r2SCAN+U shifted to the HSE06 gap predicts that Co2(SeO3)F2 (#62) has an absorption threshold for vertical transitions at α = 1 μm⁻¹ of 4.94 eV, a calculated blueshift of the absorption onset from the bandgap of 0.09 eV, an absorption threshold for vertical transitions at α = 10 μm⁻¹ of 5.82 eV, an α_direct at λ = 589 nm of 0.00 per μm and an ideal PCE at 0.5 μm absorber thickness (direct transitions only) of 0.0 %.

r2SCAN+rVV10 with HSE06 band edges predicts that interstitial Ba in LiBaAs (P-6m2) (remark: further charges may be stable) has a trap level Et − Ev (2+/+) of 0.88 eV and a trap depth Ec − Et (2+/+) of 0.34 eV.

DD-r2SCANH with spin-orbit coupling predicts that LiIn4AlSe3S5 (#160) has a calculated band gap Eg of 1.79 eV.

r²SCAN gives LaRu2AlC (lanthanum ruthenium aluminum carbide) (#63) an interband contribution to ε2 at 3 eV of 15 and an interband contribution to ε2 at 5 eV of 8.6.

r2SCAN+rVV10 with HSE06 band edges gives tellurium replacing arsenic in BaGa2As2 (barium gallium arsenide) (#14) (at (0.24, 0.68, 0.05), Wyckoff 4e, for the growth condition that minimizes the defect's E_f) (remark: further charges may be stable) a defect formation energy E^f for a mid-gap Fermi level of 1.47 eV.

HSE06 + spin-orbit coupling gives Ag5PTe2S4 (#38) a ratio of c-axis electrical conductivity to relaxation time at 300 K without doping of 3.9 ×10¹⁸ per Ω m s, a ratio of c-axis electrical conductivity to relaxation time at 600 K without doping of 33 ×10¹⁸ per Ω m s and a ratio of c-axis electrical conductivity to relaxation time at 900 K without doping of 73 ×10¹⁸ per Ω m s.

GLLB-SC predicts that SrSn2Se3 (strontium tin selenide) (#164) has a calculated largest energy gap near the Fermi level of 0.985 eV and a calculated gap between the highest occupied and lowest unoccupied levels of 0.985 eV.

GGA-PBEsol gives CrRuP (chromium ruthenium phosphide) (#189) a magnetic moment of 0.00 μ_B/atom.

SCAN gives NbIn3 (I4/mmm) (remark: doubtful: it includes the strain energy of another functional's geometry) a ΔEf of -0.05 eV per atom.

HSE06 gives O on As's site next to O on As's site in zinc-blende AlAs (F-43m) (remark: the host may rearrange around O_As–O_As(-2)) a total spin moment for q = -2 of 0 μB.

HSE06 + spin-orbit coupling gives hole-type charge carriers in double perovskite Ca2TiSiO6 a max. power factor/τ (T = 300 K) of 29 ×10¹⁰ W/(m K² s), a max. power factor/τ (T = 600 K) of 68 ×10¹⁰ W/(m K² s) and a max. power factor/τ (T = 900 K) of 96 ×10¹⁰ W/(m K² s).

r2SCAN+rVV10 gives C3H10Cl2N2 (#14) a ΔEf of -0.24 eV per atom.

r2SCAN+SOC gives nickel replacing platinum (site 2 of 3) in Pt5Zn intermetallic (#123) (substituted fraction x = 1/20) a density of states within about 0.4 eV of the Fermi energy of 1.002 states/eV per atom.

Experimentally, PbAl2S4 (tetragonal) has a density of 4.05 g/cm³ (X-ray density). r²SCAN gives PbAl2S4 (lead aluminum sulfide) (#66) a ΔE_hull of 12 meV per atom, a cohesive energy per atom of 4.24 eV per atom, a density ρ of 3.95 g/cm^3 and a ΔHf (incl. SOC) of -1.081 eV per atom.

r2SCAN with HSE06 band edges gives a vacant palladium site in Na2PdO2 (sodium palladium oxide) (#71) (under the most favorable growth conditions for the defect) (remark: further charges may be stable) a ΔEf(q = +1) with the Fermi energy at the VBM of 2.89 eV, a ΔEf(q = 0) with the Fermi energy at the VBM of 2.18 eV, a ΔEf(q = -1) with the Fermi energy at the VBM of 3.14 eV and a ΔEf(q = -2) with the Fermi energy at the VBM of 5.27 eV.

r²SCAN predicts that the (20-1) surface plane of Zr2Cr3Mn intermetallic (#12) (terminated by Zr over Cr) has a WF of 3.89 eV.